Calculated properties

| formula | space group | case | method | remark | result |
|---|---|---|---|---|---|
| RbTmS2 | R-3m | - | r2SCAN+rVV10 and r2SCAN | - | dominant Raman mode frequency 221 cm-1; average high-frequency dielectric constant ε$_{∞}$ 4.48 |
| BiO$_{3}$Zn | R3, no. 146 | conduction-band electrons | r2SCAN+SOC | The undoped crystal's own electrons and holes change the coefficient by 10 μV/K or more up to 10¹⁸ per cm³ at 600 K and up to 10¹⁹ at 900 K, and the second set's often at heavier doping and lower temperature too. Those values hang on the gap, and on giving electrons and holes the same relaxation time. r2SCAN usually makes a gap too narrow. HSE06 gives these bands a gap of 1.46 eV | S (300 K, doping 1e+18 cm⁻³) -518 μV/K; S (300 K, doping 1e+19 cm⁻³) -322 μV/K; S (300 K, doping 1e+20 cm⁻³) -145 μV/K; S (300 K, doping 1e+21 cm⁻³) -42 μV/K |
| Al3Te3I | Pnma | - | r2SCAN+rVV10 | - | bulk modulus 17 GPa |
| La2CdIn5 | I4/mmm | - | r2SCAN meta-GGA | - | bulk resistivity times mean free path along the axis where the product is largest 17.0 ×10⁻¹⁶ Ω m² |
| Ge$_{2}$Ni$_{4}$Sc(221) slab | P4$_{2}$/mnm, no. 136 | ISPIN = 1 | r2SCAN meta-GGA | - | surface energy 1.71 J/m2 |
| Ag$_{7}$MgSb$_{2}$Zn$_{2}$ | Cmmm, no. 65 | - | r2SCAN meta-GGA | - | L* 84; CIELAB a* 1; CIELAB b* 0.00; chroma (C*$_{ab}$) 1 |
| HgRbSbSe$_{3}$ | P2$_{1}$/c, no. 14 | - | r2SCAN+rVV10 | - | electron mass 2° off the c-axis 0.23 m_e; electron mass parallel to the b-axis 0.28 m_e; electron eff. mass (2° off the (100) normal) 0.79 m_e |
| B$_{4}$BeS$_{7}$ | C2, no. 5 | - | r2SCAN meta-GGA | - | calculated E$_{g}$ (direct) 2.77 eV |
| InO$_{18}$V$_{7}$ | P1, no. 1 | temperature: 300 | HSE06 hybrid DFT | - | four-phonon scattering fraction for heat-carrying phonons at room temperature (BTE, HSE06) 45.5 %; MFP below which phonons contribute 50% of κ$_{lat}$ at room temperature (HSE06, BTE) 4.0 nm |
| CsBiN | C2/m | - | r2SCAN+rVV10 | - | occupation n_5p per Cs atom 6.0; normalized first moment of the occupied Cs 5p projected density of states about E$_{F}$ -10.19 eV; occupation n_6s per Bi atom 1.9; normalized first moment of the occupied Bi 6s projected density of states about E$_{F}$ -10.73 eV; occupation n_6p per Bi atom 3.6; normalized first moment of the occupied Bi 6p projected density of states about E$_{F}$ -2.10 eV |
| MgRu$_{2}$Y$_{4}$Zn | R$\bar{3}$m, no. 166 | - | r2SCAN meta-GGA | - | elastic stiffness C11 123 GPa; elastic stiffness C12 65.7 GPa; elastic stiffness C13 65.8 GPa; elastic stiffness C33 121 GPa; elastic stiffness C44 29.3 GPa; elastic stiffness C14 -0.3 GPa |
| 18R-zinc sulfide | R3m, no. 160 | - | r2SCAN shifted to the HSE06 gap | - | threshold energy for direct absorption of 1 per micrometer 3.43 eV; calculated absorption threshold measured from the band-gap energy 0.03 eV; threshold energy for direct absorption of 10 per micrometer 4.63 eV; direct contribution to the absorption coefficient at 589 nm 0.00 per μm; ideal solar cell efficiency for a 0.5 μm thick absorber with direct absorption only 1.5 % |